Task: estimate the r2SCAN+rVV10 result for non-crystalline Zr-Al-Bi-O (cation ratio Zr:Al:Bi = 42:32:26) (remark: a learned potential made the glass).
Answer: density 5.887 g/cm³, Young's modulus 102 GPa, mean coordination of the cations 5.57, mean bond length 2.096 Å and formation energy -2.95 eV/atom

Task: estimate the DFT-r2SCAN result for the Fe-Co compound Fe7Co2 (P-3m1, No. 164).
Answer: density 8.19 g/cm³, energy above competing phases 11 meV/atom, cohesive energy 4.79 eV/atom and states at Fermi level 0.33 per eV per atom

Q: What does DFT-r2SCAN give for SrTaO2N (Ima2)?
A: The density is 7.98 g/cm³.

Task: estimate the r2SCAN+rVV10 result for non-crystalline Se-Ge-Sb-Te (29 at.% Ge, 24 at.% Sb and 10 at.% Te, balance Se) (remark: a learned potential made the glass).
Answer: density 5.210 g/cm³, Young's modulus 26.559 GPa, mean coordination 2.860, mean bond length 2.598 Å and formation energy -0.074 eV/atom

Q: What does DFT-r2SCAN give for the Fe-Co compound FeCo7 (Fm-3m, No. 225)?
A: The density is 8.87 g/cm³, the cohesive energy is 4.73 eV/atom and the states at Fermi level is 0.60 per eV per atom.

Task: estimate the DFT-r2SCAN result for a-Co-Fe-B-P (34 at.% Fe, 22 at.% B and 5 at.% P, balance Co) (remark: a learned potential made the glass).
Answer: density 7.64 g/cm³

Q: What does r2SCAN+rVV10 give for non-crystalline Ge-B-Si-O (cation ratio Ge:B:Si = 38:34:28) (remark: a learned potential made the glass)?
A: The density is 2.684 g/cm³, the Young's modulus is 36.760 GPa, the mean coordination of the cations is 3.667, the mean bond length is 1.604 Å and the formation energy is -2.318 eV/atom.

Task: estimate the DFT-r2SCAN result for tetragonal Nb4N3.
Answer: density 8.25 g/cm³, energy above competing phases 79 meV/atom, cohesive energy 6.85 eV/atom and states at Fermi level 0.35 per eV per atom
In experiments on NbN0.75 (alloy, γ, I4/mmm), the density is 8.32 g/cm³ (pycnometric).